First-principles data

Crystal; Symmetry; Theory; Valence spin splitting [meV]; Valence spin splitting coefficient α [eV Å]; Conduction spin splitting [meV]; Conduction spin splitting coefficient α [eV Å]
C₂₆H₁₆N₆; #2; r²SCAN with spin–orbit coupling; 0.00; 0.00; 0.00; 0.00
Tl₃ScS₃; #11; r²SCAN with spin–orbit coupling; 0.00; 0.00; 0.00; 0.00